Computed values

## TiMoS3Te in P3m1
DFT-LDA results
D(E) averaged from about 0.4 eV below to about 0.4 eV above E$_F$: 0.411 states/eV per atom

## purple plague (AuAl2) in Fm-3m, Cu substituting for Al, 1 in 32
r2SCAN+SOC results
remark: doubtful
D(E) averaged from about 0.4 eV below to about 0.4 eV above E$_F$: 0.315 states/eV per atom